DFT results

Calculations on ScAgCu2F8 (I-4) with PBE0 (remark: another spin order may be lower) yield a net magnetic moment of 2.00 μB/formula unit.

Calculations on WMo3As8Te8 (P3m1) with r2SCAN+rVV10 yield a net magnetic moment of 0.00 μB/formula unit.

With r2SCAN+U, we obtain for monoclinic RuMnCa2O6 (P2_1/m) a net magnetic moment of 1.0 μB/formula unit.

With DFT-PBE, we obtain for orthorhombic CoLaO3 (Imma) (remark: another spin order may be lower) a net magnetic moment of 1.55 μB/formula unit.